First-principles data

## K₄Os₂OCl₁₀ (I4/mmm)
r²SCAN+rVV10 shifted to the HSE06 gap results
static refractive index n(0): 2.24
high-frequency dielectric constant ε∞: 5.03
Δn (long-wavelength limit): 1.014
birefringence (λ = 589 nm): 4.937
direct absorption edge (α = 1 μm⁻¹): 1.95 eV

## Tl₄Cu₉O₈ (C2/m)
r²SCAN+U+rVV10 results
density ρ: 7.80 g/cc
energy above the convex hull of competing phases: 136 meV atom⁻¹

## Ba₂ZrTiS₆ (R-3m), n-type carriers
r²SCAN + SOC results
remark: The undoped crystal's own electrons and holes change the coefficient by 10 μV/K or more up to 10¹⁸ per cm³ at 300 K, up to 10¹⁹ at 600 K and up to 10²⁰ at 900 K, and the second set's often at heavier doping and lower temperature too. Those values hang on the gap, and on giving electrons and holes the same relaxation time. r2SCAN usually makes a gap too narrow. HSE06 gives these bands a gap of 0.64 eV
maximum PF/τ at 300 K: 5.2 ×10¹⁰ W/(m K² s)
maximum PF/τ at 600 K: 13 ×10¹⁰ W/(m K² s)
maximum PF/τ at 900 K: 21 ×10¹⁰ W/(m K² s)

## K₃Sr₂IrO₆ (C2/m)
r²SCAN shifted to the HSE06 gap results
calculated optical absorption onset relative to Eg: 0.02 eV
direct absorption edge (α = 10 μm⁻¹): 1.74 eV
optical absorption coefficient for vertical transitions at a wavelength of 589 nm: 0.84 per μm
η_max of an ideal 0.5 μm thick solar cell (direct transitions only): 15.7 %

## ScGa₂AlO₆ (R3)
DFT-r2SCAN results
volume: 9.8 A^3/atom

## ZnInF6 (R-3)
DFT-HSE06 results
largest sphere-integrated Zn moment magnitude: 0.32 μ_B
largest sphere-integrated F moment magnitude: 0.17 μ_B

## La₂O₂(SO₄) (lanthanum oxysulfate) (C2/c), at a temperature of 600 K
DFT-r2SCAN results
κL ∥ a (within one 100 nm grain): 1.2 W/mK
κL along b in a single 100 nm grain: 1.9 W/mK
intragranular κ_lat along the c axis (grain size 100 nm): 2.0 W/mK

## Ga₄SnSb₂Te (I-42m)
r²SCAN+rVV10 results
averaged Ga self-IFC: 121 N/m
averaged Sn self-IFC: 159 N/m
averaged Sb self-IFC: 149 N/m
averaged Te self-IFC: 108 N/m

## KZnScF₆ (Imma)
DFT-r2SCAN results
effective mass of electrons along the crystallographic a axis: 0.61 m_0
me*[001]: 0.63 m_0
electron effective mass along b: 0.64 m_0

## FeTi₂O₂(PO₄)₂ (P2₁/c)
r²SCAN+U results
number of 3d electrons per iron atom in filled states: 6.1
mean energy of the filled iron 3d states measured from the valence band edge: -3.37 eV
number of 3d electrons per titanium atom in filled states: 1.9
mean energy of the filled titanium 3d states measured from the valence band edge: -4.79 eV
number of 3p electrons per phosphorus atom in filled states: 1.0
mean energy of the filled phosphorus 3p states measured from the valence band edge: -7.04 eV

## Sc4Cu2O (I4/mmm)
DFT-r2SCAN results
remark: the magnetic order is undecided
net magnetic moment μ: 0.11 Bohr magnetons per atom

## Pb₂H₂O₂ClBr (P3m1)
DFT-r2SCAN results
E_form: -1.22 eV atom⁻¹

## A15 Mo3Si (Pm-3n), Zn substituting for Mo, 1 in 24
DFT-HSE06 results
ΔE_sub: 2.00 eV

## Lu₂PBi (P4/nmm)
SOGGA11 results
E_form: -1.07 eV atom⁻¹

## CaNi₂SiP (P4/nmm)
DFT-r2SCAN results
volume: 14.3 A^3/atom

## Ba₆Bi₂SbN (P2₁/c)
r²SCAN+rVV10 results
energy above the ground-state hull: 126 meV atom⁻¹
cohesive energy Ec: 3.64 eV atom⁻¹
density ρ: 5.59 g/cc
formation energy E_f calculated with spin–orbit coupling (SOC): -1.032 eV atom⁻¹